Calculated properties

O<sub>6</sub>PtSb<sub>2</sub>Sr (space group R3) by PET-OMat-S (machine-learned potential) (remark: doubtful: it relaxed to a cell whose proportions differ from the given one's by over 8%) -> stiffness matrix element C11 103.9 GPa, stiffness matrix element C12 54.26 GPa, stiffness matrix element C13 39.13 GPa, stiffness matrix element C33 71.39 GPa, stiffness matrix element C44 -5.47 GPa